With HSE06, we obtain for interstitial O in SrSn(PO4)2 (C2/c) a (-/2-) charge transition level above the VBM of 4.02 eV and a (-/2-) charge transition level below the CBM of 1.81 eV.
With CAM-B3LYP, we obtain for orthorhombic BaSi2 (Pnma) (-1% uniaxial strain along [010]) a calculated energy band gap of 4.17 eV. In the lab, unstrained BaSi2 (orthorhombic BaSi2 type, Pnma) shows a band gap of 1.3 eV (300 K, indirect).
Calculations on PuCs$_3$Cl$_7$ (No. 8) with r2SCAN+U yield a mean atoms-in-molecules (AIM) basin volume for Cs of 39.7 Å^3, a mean atoms-in-molecules (AIM) basin volume for Pu of 18.0 Å^3 and a mean atoms-in-molecules (AIM) basin volume for Cl of 35.5 Å^3.
Calculations on NpZnKS$_3$ (No. 63) with r2SCAN+rVV10 yield an E$_{hull}$ of 41 meV per atom, a cohesive energy of 4.37 eV atom⁻¹, a volumetric mass density of 4.82 g/cm^3 and an E$_{form}$ (SOC) of -1.514 eV atom⁻¹.
With r2SCAN+U, we obtain for Ni$_5$Li$_6$O$_{10}$ (No. 2) a mean atoms-in-molecules (AIM) basin volume for Li of 2.9 Å^3, a mean atoms-in-molecules (AIM) basin volume for Ni of 7.9 Å^3 and a mean atoms-in-molecules (AIM) basin volume for O of 12.9 Å^3.
With HSE06+SOC, we obtain for electrons in the conduction band of ZnAs$_2$O$_4$ (No. 14) a Seebeck coefficient at 900 K and a carrier concentration of 1e+18 cm⁻³ of -728 μV K⁻¹, a Seebeck coefficient at 900 K and a carrier concentration of 1e+19 cm⁻³ of -530 μV K⁻¹, a Seebeck coefficient at 900 K and a carrier concentration of 1e+20 cm⁻³ of -333 μV K⁻¹ and a Seebeck coefficient at 900 K and a carrier concentration of 1e+21 cm⁻³ of -151 μV K⁻¹.
With r2SCAN+rVV10 shifted to the HSE06 gap, we obtain for RbPaI6 (C2/m) a calculated absorption onset energy minus bandgap of 0.17 eV, a photon energy hν at the 10 per micron onset of direct absorption of 2.94 eV, a coefficient of direct absorption for 589 nm light of 0.00 per μm and an ideal PCE at 0.5 μm absorber thickness (direct transitions only) of 11.2 %.
Calculations on Cl on O's site in PtO2 (P63mc) (site 2b at 1/3 2/3 0.39) with r2SCAN+rVV10 with HSE06 band edges (remark: further charges may be stable) yield a 0–0 transition energy for hole capture starting from charge state 0 of 2.01 eV, a reorganisation energy λ for hole capture by a centre of charge 0 of 0.49 eV, an average phonon energy for hole capture in charge state 0 of 47 meV, a Huang–Rhys factor S (lower bound, hole capture, q = 0) of 10.5, a classical barrier ΔE$_b$ for non-radiative hole capture in the 0 charge state of 1.18 eV and a PL peak position for radiative hole capture by the 0 charge state of 1.52 eV.
With r²SCAN, we obtain for a (010) slab of RbYSeO$_3$Cl$_2$ (No. 2) (O-terminated, with Cl beneath) an E$_{surf}$ of 0.29 J m-2.
Calculations on PtLi$_2$K$_2$O$_4$ (No. 12) (+1% axial strain in the [001] direction) with MACE-MPA-0 (machine-learned potential) yield an E$_{strain}$ of 0.292 meV per atom and a longitudinal stress in uniaxial tension (+) or compression (−) of 0.723 GPa.
Calculations on Zn2PdF8 (C2/m) with r²SCAN yield a second-order elastic constant C$_{46}$ of -4.9 GPa.
With HSE06 with spin-orbit coupling, we obtain for GaB$_4$As$_5$ (No. 119) a calculated energy band gap of 1.01 eV.
Calculations on IrNi$_2$ (No. 8) with r²SCAN yield a plasma frequency of 4.50 eV, a v$_F$,rms of 2.89 ×10⁵ m/s, a ρλ of 9.16 ×10⁻¹⁶ Ω m², a minimum plasma frequency of 3.19 eV, a ħω_p (max) of 5.50 eV and a resistivity × MFP along the best axis of 6.37 ×10⁻¹⁶ Ω m².
With HSE06, we obtain for rock-salt CdS (-1% isotropic strain within the (110) plane) a lowest zone-centre optic mode frequency (negative when imaginary) of 125.8 1/cm.
Calculations on BaB2Se4 (Cc) with r2SCAN+rVV10 with HSE06 band edges yield an n-type doping limit (E$_{CBM}$ − E$_F$) of 1.11 eV.
Calculations on Na2AcAlH8 (P2/m) with r2SCAN shifted to the HSE06 gap yield a refractive index for 589 nm light polarised at an angle of 11° to the a-axis of 2.01, an index of refraction at 589 nm for light polarized 33° from the c-axis of 2.06 and an index of refraction for b-polarized light (589 nm) of 2.12.
With r2SCAN+U, we obtain for Mn$_3$O$_4$ (No. 88) a second-order elastic constant C$_{16}$ of 2.8 GPa.
With HSE06, we obtain for FrCuVF6 (Imma) a calculated E$_g$ (direct) of 2.80 eV and a calculated band gap including spin-orbit coupling of 2.78 eV.
With PET-OMAD-S (machine-learned potential), we obtain for Pb2SnS2Te (P-3m1) (+2.4% uniaxial strain along [0001]) a volume of 27.5 Å³/atom.
With r²SCAN, we obtain for Fe$_3$SrGe$_2$ (No. 194) an imaginary part of the interband dielectric function at 0.5 eV of 49, an imaginary part of the interband dielectric function at 0.75 eV of 26, an imaginary part of the interband dielectric function at 1 eV of 20, an imaginary part of the interband dielectric function at 1.25 eV of 16, an imaginary part of the interband dielectric function at 1.5 eV of 20 and an imaginary part of the interband dielectric function at 2 eV of 8.8.
Calculations on TaCu (Pm-3m) with EAM (force field) yield an elastic tensor component C$_{11}$ of 157.0 GPa, an elastic tensor component C$_{12}$ of 160.9 GPa and an elastic tensor component C$_{44}$ of 98.40 GPa.
Calculations on a CoO (100) [Fm$\bar{3}$m]/BN (110) [F$\bar{4}$3m] heterostructure with r2SCAN+rVV10 with HSE06 band edges yield a VBM of CoO relative to BN of 1.78 eV and a CBM of CoO relative to BN of -0.40 eV.
Calculations on Mg$_2$PbSeTe$_2$ (No. 8) with OFR2 (remark: doubtful: it includes the strain energy of another functional's geometry) yield a formation enthalpy of -0.77 eV atom⁻¹.
With HSE06, we obtain for HgPbNaKCl$_6$ (No. 146) a CBM effective mass of 0.62 m₀.
With r2SCAN+rVV10, we obtain for InSe (0001) [R3m] covered by TaTe$_4$ (100) [P4/mcc] (remark: this method failed a lab check: work of separation) a work of separation per unit area of 0.24 J m-2.
With r2SCAN with HSE06 band edges, we obtain for a Si-on-B substitution in low-pressure Mg$_3$BN$_3$ a 0–0 transition energy for hole capture starting from charge state -1 of 1.52 eV, a reorganisation energy λ for hole capture by a centre of charge -1 of 0.93 eV, a classical barrier ΔE$_b$ for non-radiative hole capture in the -1 charge state of 0.09 eV and a PL peak position for radiative hole capture by the -1 charge state of 0.58 eV.
Calculations on Zn$_2$PdMg (No. 139) with r2SCAN+rVV10 yield a modulus of rigidity (G) of 45 GPa and an E-modulus of 120 GPa.
With r²SCAN, we obtain for InY$_3$Ge (No. 42) a g(E$_F$) of 0.60 per eV per atom.
With r²SCAN, we obtain for Sn$_3$Pd$_4$YLa$_2$ (No. 115) an energy width ΔE of the hyperbolic window of 0.00 eV and an interband ε$_2$ averaged over 800–2500 nm of 33.
With r²SCAN, we obtain for AgCu$_3$Ca$_2$P$_4$ (No. 115) a CIE L* of 65, a CIELAB red-green coordinate a* of -1, a CIE b* of -4 and a colour coordinate C* (CIELAB) of 4.
With r²SCAN, we obtain for Ge$_{11}$O$_{16}$ (No. 1) a formation enthalpy of -1.51 eV atom⁻¹.
Calculations on TiHf$_7$C$_8$ (No. 12) with r²SCAN yield a unit-cell edge length a of 11.29 Å, a b of 6.517 Å and a c-axis length of 5.642 Å.